Simulation summary

Crystal; Space group; Method; Remark; Net moment [μB/formula unit]
PbHf2O5; P2_1/c; r2SCAN; -; 0.00
Pb2ScSbO6; P312; HSE06; -; 0.00
AgHf3S6; P-31m; r2SCAN+rVV10; -; 0.00
AlMo(BO3)2; Pnn2; r2SCAN+U; -; 0.00
UOs2Si2; I4/mmm; r2SCAN; -; 0.00
CuFeI4; Cm; r2SCAN+rVV10; another spin order may be lower; 4.87
NiOsSb4; P2/m; r2SCAN; the magnetic order is undecided; 0.00
AlCo; R-3m; PBE; another spin order may be lower; 0.62
Li2MnF5; C2/c; r2SCAN+U; -; 0.00
U2Ir2In; P4/mbm; r2SCAN; -; 0.00
Cs2NiCrS4; C2; r2SCAN; -; 0.00
Li2Zr2MnF14; C2/m; r2SCAN; another spin order may be lower; 3.00